DFT results

Al3N2P [P3m1]; HSE; DOS within ~0.2 eV of E$_{F}$ 0.046 states/eV per atom; Voigt–Reuss–Hill shear modulus 76.39 GPa; Young's modulus E in the Hill approximation 194.3 GPa; C$_{11}$ 248.0 GPa; C$_{12}$ 71.46 GPa; C$_{13}$ 76.63 GPa
Al$_{5}$Ga [P$\bar{6}$m2]; r²SCAN; DOS within ~0.2 eV of E$_{F}$ 0.348 states/eV per atom; orientationally averaged unscreened plasma frequency 11.76 eV; in-plane Drude plasma frequency 11.30 eV; unscreened plasma frequency along c 12.61 eV; orientationally averaged ρλ figure of merit 5.463 10⁻¹⁶ Ω m²; ρλ perpendicular to the c-axis 5.837 10⁻¹⁶ Ω m²
CoMnRhSi [F$\bar{4}$3m]; OFR2; DOS within ~0.2 eV of E$_{F}$ 0.249 states/eV per atom; avg. Fermi velocity v$_{F}$ 6.393 10⁵ m/s; electron spin polarization in an energy window around E$_{F}$ 99.82 %; max. atomic spin moment m$_{s}$ 3.360 μB
Ca$_{5}$Pb$_{3}$Zn [P6$_{3}$/mcm], (11$\bar{2}$0) facet, 9.4 Å film; r²SCAN; DOS within ~0.2 eV of E$_{F}$ 0.661 states/eV per atom